Simulation summary

LaCuTeS (space group P21/c), Cu vacancy, in the growth that favours it most / r²SCAN with HSE06 band edges / formation energy ΔE_f with the Fermi level at the center of the bandgap 0.06 eV
trigonal Mg2ZnO3 (space group P-3m1), nitrogen on the oxygen site (N_O), defect at 2d (1/3, 2/3, 0.83), optimal synthesis conditions for its formation / r²SCAN with HSE06 band edges / formation energy ΔE_f with the Fermi level at the center of the bandgap 2.48 eV